DFT results

Q: What does PET-OMAD-S (machine-learned potential) give for AlAuPd2 in P4/mmm?
A: The average volume per atom is 14.8 Å3/atom.

Q: What does HSE06, with r2SCAN's spin-orbit correction give for HfPb5O8 in P2/m (light: 450, lifetime: 1, gap: HSE06, bands: semilocal)?
A: The calculated band-gap energy (Eg) in the PV cell is 2.52 eV.

Task: estimate the r2SCAN+rVV10 result for SnRbAs in P3m1.
Answer: distance to the convex hull 12 meV atom⁻¹, cohesive energy 2.93 eV per atom, density 4.66 g/cm^3 and energy of formation including the spin-orbit interaction -0.477 eV per atom

Q: What does r2SCAN+rVV10 give for the C2/m Pt3Si (110)/I-42d CuBS2 (101) interface?
A: The minimum interfacial distance is 2.30 angstrom and the interfacial dipole energy is 0.769 eV.

Task: estimate the rVV10 result for a 2D sheet of digallium pentatelluride (Ga2Te5) in C2/m (2 monolayers).
Answer: energy of cleavage 0.41 J/m²

Task: estimate the r2SCAN+rVV10 result for In2H2Te2SO11 in C2/c.
Answer: distance to the convex hull 0.0 meV atom⁻¹, cohesive energy 4.20 eV per atom, density 4.97 g/cm^3 and energy of formation including the spin-orbit interaction -1.447 eV per atom

Task: estimate the r2SCAN result for ordered AlP0.8As0.2 in I-4 (pressurized to 2 GPa) (remark: without LO-TO splitting).
Answer: highest optical phonon frequency at Γ 449 cm⁻¹

Task: estimate the r2SCAN + SOC result for electrons in SrCuInS3 in P21/m (remark: The undoped crystal's own electrons and holes change the coefficient by 10 μV/K or more up to 10¹⁸ per cm³ at 900 K, and the second set's often at heavier doping and lower temperature too. Those values hang on the gap, and on giving electrons and holes the same relaxation time. r2SCAN usually makes a gap too narrow. HSE06 gives these bands a gap of 1.67 eV).
Answer: Seebeck coefficient (1e+18 cm⁻³ doping, 900 K) -529 μV/K, Seebeck coefficient (1e+19 cm⁻³ doping, 900 K) -426 μV/K, Seebeck coefficient (1e+20 cm⁻³ doping, 900 K) -253 μV/K and Seebeck coefficient (1e+21 cm⁻³ doping, 900 K) -128 μV/K